Computed values

MACE-MPA-0 (machine-learned potential) predicts that ordered CoVSe1.5S1.5 (Pm) has a volume of the unit cell (10 atoms) of 169.0 Å³ and a volume per atom of 16.90 Å³.

DFT-PBEsol predicts that CdSnBi2 (I-42d) has a unit cell volume (Z = 4) of 599.8 Å³.

PBE+D3(BJ) predicts that Rb5PF2 (P4/mmm) has a volume of the unit cell (Z = 1) of 276.5 Å³.

PBE+D3 gives manganocolumbite (manganese niobate) (remark: D3 may have made this false) a unit cell volume of 421.9 Å³, a number of formula units Z of 4 and a volume per atom of 11.72 Å³.

r2SCAN+rVV10 predicts that Hf2TiMoN2 (Amm2) has a volume of the conventional unit cell (12 atoms) of 163.5 Å³.

r2SCAN+rVV10 gives CsGaSbBr7 (Pnma) a unit cell volume of 1398 Å³ and a number of atoms in the cell of 40.

DFT (r2SCAN) gives Na4Mg4SbP3 (Cm) a cell volume of 638.0 Å³ and a number of formula units Z of 2.

DFT (LDA) predicts that AgSbSn2 (P4/mmm) has a cell volume V of 93.51 Å³, a number of formula units Z of 1 and a volume per atom of 23.38 Å³.

rVV10 gives Hf2ZrS4Se2 (P3m1) a unit cell volume of 214.5 Å³ and a number of formula units Z of 1.

DFT-PBE predicts that TlBaCl3 (Pnma) has a cell volume of 694.6 Å³ and a number of formula units Z of 4.

DFT-PBEsol gives CsLiHgF6 (P-31c) a cell volume (18 atoms) of 333.1 Å³ and a volume per atom of 18.51 Å³.

PET-OMat-S (machine-learned potential) gives BeZnCd8S4Te6 (Pm) a unit cell volume of 599.5 Å³ and a number of atoms in the cell of 20.

DFT-PBEsol predicts that Ag4Zn3 (I4/mmm) has a unit cell volume (Z = 2) of 215.7 Å³.

r2SCAN+rVV10 predicts that CaIn2Te4 (I-4) has a conventional cell volume of 507.6 Å³ and a number of atoms in the cell of 14.

MS-B86bl gives SnTe (I4/mmm) a unit cell volume (Z = 4) of 264.5 Å³ and a volume per atom of 33.07 Å³.

SevenNet-0 (machine-learned potential) gives Y3ScO6 (R3) a unit cell volume (hexagonal axes) of 424.9 Å³, a number of formula units Z of 3 and a volume per atom of 14.16 Å³.